DFT results

Crystal; Space group; Functional; Result
PbMnO(BO3); Pnma; r2SCAN+U; "unit cell volume (Z = 4) 349.7 Å³; volume per atom 12.49 Å³"
TiRu₂; #11; DFT (r2SCAN); "volume of the conventional unit cell 1019 Å³; number of formula units Z 24"
PdTl₂; #140; DFT (r2SCAN); "volume of the conventional unit cell 270.5 Å³; number of atoms in the cell 12; volume per atom 22.54 Å³"
B1 CsF; -; CHGNet 0.3.0 (machine-learned potential); volume of the conventional unit cell (Z = 4) 232.1 Å³
HfRhSn; #62; DFT (r2SCAN); unit cell volume (12 atoms) 229.8 Å³
Y16AuGa15O48; P-1; r2SCANh; "conventional cell volume 883.2 Å³; number of atoms in the cell 80"
Ba₃AlO₅; #140; DFT (PBEsol); unit cell volume (Z = 4) 590.3 Å³
half-Heusler ScNiSb; -; WC; unit cell volume (Z = 4) 219.7 Å³
ordered Ti₀.₈Zr₀.₂Se₂; #164; PBE+D3(BJ); "unit cell volume 317.8 Å³; number of atoms in the cell 15"
Hf₃Ni₄Si₄; #71; DFT (r2SCAN); volume of the conventional unit cell (Z = 2) 304.5 Å³
Sb2F5; P21; r2SCAN+rVV10; cell volume V (Z = 4) 461.2 Å³
In₈Te₂Se₃S₃; #156; r2SCAN+rVV10; "cell volume 474.6 Å³; number of formula units Z 1"
rutile HfO2; P42/mnm; PBEsol0; "unit cell volume 73.98 Å³; number of atoms in the cell 6"
CsAu₃S₂; #164; r2SCAN+rVV10; "volume of the conventional unit cell 166.9 Å³; number of formula units Z 1"
Mn₂Fe₂PdNi; #10; optPBE-vdW; "cell volume V 79.14 Å³; number of formula units Z 1"
Pb2As2O5; P21/c; DFT (r2SCAN); "cell volume V (Z = 4) 639.4 Å³; volume per atom 17.76 Å³"
CuAs2O4; P42/mbc; optB88-vdW; "cell volume 424.2 Å³; number of atoms in the cell 28"
Lu₃Pd₃Bi₂As; #189; DFT (r2SCAN); "volume of the unit cell 191.4 Å³; number of atoms in the cell 9; volume per atom 21.27 Å³"
Mn9Bi8; P-6m2; DFT (r2SCAN); "volume of the conventional unit cell 403.1 Å³; number of formula units Z 1"
Heusler HfPd2Sn; Fm-3m; hybrid DFT (HSE06); volume of the unit cell (16 atoms) 282.2 Å³
La₄Fe₄Si₃Ge₅; #8; SevenNet-0 (machine-learned potential); "unit cell volume 608.5 Å³; number of formula units Z 2"
Pb₆ZnSe₇; #166; MACE-MPA-0 (machine-learned potential); "unit cell volume (hexagonal axes, Z = 3) 1192 Å³; volume per atom 28.37 Å³"
Cd₂HgSeTe₂; #8; DFT (PBEsol); "unit-cell volume 386.2 Å³; number of atoms in the cell 12; volume per atom 32.19 Å³"
Bi₂Ga₂Al₂S₉; #55; MACE-MPA-0 (machine-learned potential); volume of the conventional unit cell (Z = 2) 708.4 Å³
TaNbAl6; Cmmm; DFT (PBE); "unit cell volume 255.2 Å³; number of formula units Z 2"
WSi2C3; P3m1; r2SCAN+SOC; "volume of the unit cell 67.07 Å³; number of atoms in the cell 6"
Ta₂I; #12; PET-MAD-S 1.6 (machine-learned potential); "unit cell volume (6 atoms) 128.6 Å³; volume per atom 21.43 Å³"
Sn₄Ge₄Se₅Te₃; #6; rev-vdW-DF2; "unit cell volume 439.1 Å³; number of formula units Z 1; volume per atom 27.45 Å³"
SiSn; #186; GFN1-xTB (tight binding); "unit cell volume 440.1 Å³; number of formula units Z 8"
Ga₂TeS₂; #1; PET-OMAD-S (machine-learned potential); "cell volume (10 atoms) 252.7 Å³; volume per atom 25.27 Å³"
Cs₅NiO₂(O₂)₂; #2; r2SCAN+U; "cell volume 598.3 Å³; number of atoms in the cell 24"
Hf₃Nb₃C₄; #156; DFT (PBEsol); volume of the unit cell (Z = 1) 138.2 Å³